Crystal; Space group; measured; Functional; Formation energy [eV/atom]
ordered Cd0.75Zn0.25S; R-3m, No. 166; -; r2SCAN; -0.72
Rb2ZnBiH; P21/m; -; r2SCAN+rVV10; -0.36
C4H10BaN8O6; P-1; -; r2SCAN+rVV10; -0.62
ZnTi5N6; C2/m; -; r2SCAN; -1.61
RhSeBr; C2/m, No. 12; -; r2SCAN+rVV10; -0.56
A15 Cr3Ir; -; -; vdW-DF-cx; -0.06
CaCuAl4; Cmcm, No. 63; -; r2SCAN+rVV10; -0.28
GdTbO2Br2; P4mm; -; r2SCAN+rVV10; -3.26
BaMg2AgIn; I4mm, No. 107; -; HSE06; -0.27
RbPS3; Immm, No. 71; -; MACE-MPA-0 (machine-learned potential); -0.70
Pt4In; Imma, No. 74; -; PBEsol; -0.23
C24H20N2O6; P-1, No. 2; -; r2SCAN+rVV10; -0.25
Pb3Zn2S5; I-4m2, No. 119; -; LAK; -0.70
tungsten oxytetrachloride; I4, No. 79; formation enthalpy -671.1 kJ/mol (298.15 K); PET-MAD (a learned potential that was trained on r2SCAN), at its own relaxed structure and not DFT's; -1.39
Sr2Ag2O5; Pna21; -; r2SCAN+U+rVV10; -1.57
SrAg2F4; I4/mmm, No. 139; -; r2SCAN+rVV10; -2.48